Computed values

YMnTeO6 in C2/c; r2SCAN+U; volume of the conventional unit cell (36 atoms) 448.2 Å³
Bi$_3$O$_4$Cl in C2/c; SCAN; volume of the conventional unit cell (32 atoms) 600.6 Å³; volume per atom 18.77 Å³
hydrophilite (CaCl$_2$); PBEsol; volume of the conventional unit cell 163.1 Å³; number of atoms in the cell 6
TiVO4 in Cmmm; MACE-MPA-0 (machine-learned potential); volume of the conventional unit cell 127.0 Å³; number of atoms in the cell 12
NaBa$_2$AuO$_4$ in P4/mmm; r²SCAN; volume of the conventional unit cell 134.2 Å³; number of atoms in the cell 8
PtCoNi in P3m1; SevenNet-0 (machine-learned potential); volume of the conventional unit cell 76.70 Å³; number of atoms in the cell 6
Li2NF in P-6m2; PBEsol; volume of the conventional unit cell 70.26 Å³; number of atoms in the cell 8; volume per atom 8.782 Å³
C14 TiCr2 in P63/mmc; PBEsol; volume of the conventional unit cell 155.9 Å³; number of atoms in the cell 12